{"formula": "Fe5Sn3", "sg": "Cmcm", "xc": "PBE", "magnetic moment [μB per formula unit]": 11.13}